| Compound | Symmetry | Case | Functional | Remark | Result |
|---|---|---|---|---|---|
| Ca2Au | Cmce | +1% uniaxial strain along [100], other dimensions held | HISS | without LO-TO splitting | highest optical phonon frequency at Γ 173 cm⁻¹ |
| Ti4VB6 | Cmmm | - | r²SCAN | - | plasma frequency 3.50 eV; rms band velocity at the Fermi level 3.07 ×10⁵ m/s; ρ·λ 13.5 ×10⁻¹⁶ Ω m²; ωp,min 2.31 eV; ωp,max 4.54 eV; ρ0λ along the best axis 8.08 ×10⁻¹⁶ Ω m² |
| trigonal Rh3Zn2As | P-3m1, no. 164 | on the lattice of Rh3Zn2Sb | r²SCAN-L | - | N(E) within ~0.2 eV of EF 0.413 states/eV per atom |
| Fe3P | I-4 | - | r²SCAN | - | modulus of rigidity (G) 74 GPa; Young's modulus 194 GPa |